## HgCd (P6/mmm)
DFT-r2SCAN results
computed energy gap: 0.0 eV